1. BaCa(BO<sub>3</sub>)F (Cm, monoclinic): DFT (r2SCAN) single-crystal elastic constant C46 1.2 GPa
2. MgZr (P-3m1): DFT (r2SCAN) electrical resistivity at 300 K 48 μΩ·cm
3. LiSrP<sub>3</sub>O<sub>9</sub> (P-1, triclinic): DFT (r2SCAN) single-crystal elastic constant C11 171 GPa, single-crystal elastic constant C12 34.6 GPa, single-crystal elastic constant C13 25.4 GPa, single-crystal elastic constant C22 109 GPa, single-crystal elastic constant C23 18.7 GPa, single-crystal elastic constant C33 67.8 GPa
4. AcZnPuO<sub>6</sub> (P312, trigonal): DFT (r2SCAN) abs(m<sub>spin</sub>) on Pu (SOC) 1.09 μ_B, net μ<sub>spin</sub> (SOC) 0.97 μB per formula unit